First-principles data

With r2SCAN, we obtain for monoclinic PuSmN2Br (P21/m) a volume of the conventional unit cell (10 atoms) of 217.4 Å³.